According to PET-OMat-S (machine-learned potential), tetragonal Y3PdZn2 in P4/mmm has a volume of the unit cell of 134.7 Å³, a number of atoms in the cell of 6 and a volume per atom of 22.44 Å³.
At the SevenNet-0 (machine-learned potential) level, cubic ordered Hf0.5Zr0.5Mo2 in F-43m shows a volume of the unit cell of 439.8 Å³, a number of atoms in the cell of 24 and a volume per atom of 18.33 Å³.
At the DFT-PBEsol level, cubic InSn3 in Fm-3m (remark: doubtful: the k-mesh, or the interpolation on it, may be too coarse) shows a volume of the unit cell of 421.6 Å³, a number of formula units Z of 4 and a volume per atom of 26.35 Å³.
At the r2SCAN+rVV10 level, Rb2Sn2O3 in R-3m shows a volume of the unit cell (hexagonal axes) of 475.2 Å³, a number of atoms in the cell of 21 and a volume per atom of 22.63 Å³.
According to BLYP, trigonal Mg5ZnSe3Te3 in P3m1 has a volume of the unit cell (12 atoms) of 377.4 Å³.
At the DFT-r2SCAN level, tetragonal La2Rh5Zn2Bi in P4/mbm shows a volume of the unit cell (Z = 2) of 364.0 Å³ and a volume per atom of 18.20 Å³.
At the PBEsol+D3(BJ) level, tetragonal CdS in P4_2/mnm shows a volume of the unit cell of 199.3 Å³ and a number of atoms in the cell of 8.
At the r2SCAN+rVV10 level, monoclinic TaO2(NO3) in P2_1/c shows a volume of the unit cell of 318.4 Å³ and a number of formula units Z of 4.
At the PET-MAD-S 1.6 (machine-learned potential) level, trigonal ordered Ga0.5Al0.5P in P3m1 shows a volume of the unit cell (8 atoms) of 163.4 Å³ and a volume per atom of 20.42 Å³.
According to DFT-r2SCAN, Sn6S5Te in C2/m has a volume of the unit cell (Z = 2) of 625.6 Å³.
According to PET-OMAD-S (machine-learned potential), MoRu3 in Cmcm has a volume of the unit cell (Z = 4) of 220.1 Å³.
At the DFT-r2SCAN level, LaCu4Ag in F-43m shows a volume of the unit cell of 382.1 Å³ and a number of atoms in the cell of 24.
At the r2SCAN+rVV10 level, rhombohedral NaNi2As2 in R-3 shows a volume of the unit cell (hexagonal axes, 45 atoms) of 897.3 Å³ and a volume per atom of 19.94 Å³.
According to DFT-PBE, hexagonal FeSe in P6_3mc (remark: not the ground state) has a volume of the unit cell of 88.08 Å³, a number of formula units Z of 2 and a volume per atom of 22.02 Å³.
At the DFT-r2SCAN level, CuAl2Cl8 in P21/c shows a volume of the unit cell of 608.5 Å³ and a number of atoms in the cell of 22.
According to DFT (LDA), MnP-type IrSi in Pnma has a volume of the unit cell (Z = 4) of 110.3 Å³ and a volume per atom of 13.79 Å³.
According to OFR2, trigonal Y2PdAl6 in P-3m1 has a volume of the unit cell (Z = 1) of 168.1 Å³ and a volume per atom of 18.68 Å³.
According to PET-OMat-S (machine-learned potential), rhombohedral ordered Sn0.875Si0.125 in R3m has a volume of the unit cell (hexagonal axes) of 829.5 Å³ and a number of atoms in the cell of 24.
At the DFT-HSE06 level, rhombohedral MgZrN2 in R-3m shows a volume of the unit cell (hexagonal axes, 12 atoms) of 136.3 Å³ and a volume per atom of 11.36 Å³.
At the rigid-ion Morse (force field) level, monoclinic Sr5CaO6 in C2/m shows a volume of the unit cell (Z = 2) of 394.0 Å³.
At the DFT-PBEsol level, SnTi3Se8 in P-4 (remark: doubtful) shows a volume of the unit cell of 329.9 Å³ and a number of atoms in the cell of 12.
At the DFT-PBE level, Cd2ZnS2Se in P3m1 shows a volume of the unit cell (Z = 1) of 150.5 Å³.
At the MACE-MPA-0 (machine-learned potential) level, trigonal Pt3Pd2Cu in P-3m1 shows a volume of the unit cell (Z = 1) of 89.77 Å³.
At the rev-vdW-DF2 level, cubic SiS2 in Pa-3 shows a volume of the unit cell of 189.6 Å³ and a number of formula units Z of 4.